Calculated properties

DFT (r2SCAN) run on orthorhombic intermetallic V4NiGa (Cmmm, No. 65) finished: distance to the convex hull = 10 meV/atom, cohesive energy = 4.61 eV per atom, density of states at the Fermi energy = 0.62 per eV per atom, γ_bare = 8.76 mJ/(mol K²), D_calc = 7.19 g/cm^3